First-principles data

Ag2CoCs2MgS4 (space group C222, orthorhombic) / r²SCAN / photon energy at which the absorption coefficient reaches 10 μm⁻¹ 3.290 eV / 589 nm reflectivity 16.14 % / n(589 nm) 2.321 / optical constant k at λ = 589 nm 0.202 / n(193 nm) 1.876 / optical constant k at λ = 193 nm 1.376